Simulation summary

Q: What does DFT (r2SCAN) give for hexagonal MgAlB4 in #191?
A: The phonon-limited resistivity at 300 K along the best direction in r2SCAN is 3.29 μΩ cm, the ratio of the highest to the lowest resistivity by direction in r2SCAN is 1.59, the phonon-limited resistivity at 77 K by Ziman's formula in r2SCAN is 0.09 μΩ cm, the rise of the phonon-limited resistivity with temperature at 300 K in r2SCAN is 0.637 % per K, the Drude lifetime of the electrons at 300 K in r2SCAN is 33.1 fs and the plasma energy in r2SCAN is 6.28 eV.

Q: What does DFT (r2SCAN) give for hexagonal ZrBeC in #194?
A: The phonon-limited resistivity at 300 K along the best direction in r2SCAN is 6.80 μΩ cm, the ratio of the highest to the lowest resistivity by direction in r2SCAN is 1.27, the phonon-limited resistivity at 77 K by Ziman's formula in r2SCAN is 0.45 μΩ cm, the rise of the phonon-limited resistivity with temperature at 300 K is 0.473 % per K, the Drude lifetime of the electrons at 300 K in r2SCAN is 34.7 fs and the plasma energy in r2SCAN is 4.39 eV.